{"compound": "In4AsSb3", "space_group": "Pc", "method": "DFT-r2SCAN", "unit-cell volume [Å³]": 536.0, "number of formula units Z": 2, "volume per atom [Å³]": 33.50}
{"compound": "tetragonal dysprosium vanadate", "space_group": "I4_1/amd", "method": "SevenNet-l3i5 (machine-learned potential)", "volume of the conventional unit cell [Å³]": 330.4, "number of formula units Z": 4}
{"compound": "cubic platinum silicide (Pt3Si7)", "space_group": "Im-3m", "method": "DFT-r2SCAN", "unit cell volume [Å³]": 634.4, "number of formula units Z": 4}
{"compound": "orthorhombic palladium monogermanide", "method": "MACE-MPA-0 (machine-learned potential)", "volume of the unit cell (8 atoms) [Å³]": 131.8, "volume per atom [Å³]": 16.48}
{"compound": "orthorhombic Ti4BN2", "space_group": "Cmcm", "method": "DFT-PBEsol", "volume of the conventional unit cell (28 atoms) [Å³]": 301.0}
{"compound": "tetragonal GeGa2Te4", "space_group": "I-4m2", "method": "DFT-PBEsol", "unit cell volume (Z = 2) [Å³]": 370.9, "volume per atom [Å³]": 26.49}
{"compound": "rhombohedral AlGa3P2As2", "space_group": "R3m", "method": "DFT (LDA)", "unit cell volume (hexagonal axes) [Å³]": 507.7, "number of formula units Z": 3}
{"compound": "orthorhombic hafnium iron silicide (Hf2FeSi)", "space_group": "Pmmn", "method": "MACE-MPA-0 (machine-learned potential)", "unit cell volume [Å³]": 133.8, "number of atoms in the cell": 8}
{"compound": "LiNbO3-type magnesium titanate", "space_group": "R3c", "method": "rigid-ion Morse (force field)", "volume of the conventional unit cell (hexagonal axes) [Å³]": 308.6, "number of formula units Z": 6}
{"compound": "scheelite-type rubidium periodate", "method": "DFT-r2SCAN", "conventional cell volume (Z = 4) [Å³]": 457.2, "volume per atom [Å³]": 19.05}
{"compound": "rhombohedral iron zirconium germanide (Fe6ZrGe4)", "space_group": "R-3m", "method": "DFT-r2SCAN", "remark": "not the ground state", "cell volume (hexagonal axes) [Å³]": 454.7, "number of formula units Z": 3, "volume per atom [Å³]": 13.78}
{"compound": "rhombohedral Sr4N2FCl", "space_group": "R-3m", "method": "DFT-r2SCAN", "unit-cell volume (hexagonal axes, 24 atoms) [Å³]": 502.6, "volume per atom [Å³]": 20.94}
{"compound": "Zn2Ga2S5", "space_group": "P-4", "method": "r2SCAN+rVV10", "unit-cell volume (Z = 2) [Å³]": 368.3}
{"compound": "B2 YAu", "space_group": "Pm-3m", "method": "B3LYP", "unit-cell volume (Z = 1) [Å³]": 48.10, "volume per atom [Å³]": 24.05}
{"compound": "Ba3Ca3Hg4", "space_group": "Amm2", "method": "DFT-PBEsol", "unit cell volume [Å³]": 703.1, "number of formula units Z": 2}
{"compound": "BaAg4As3", "space_group": "P4/mmm", "method": "DFT-r2SCAN", "volume of the conventional unit cell (8 atoms) [Å³]": 178.0}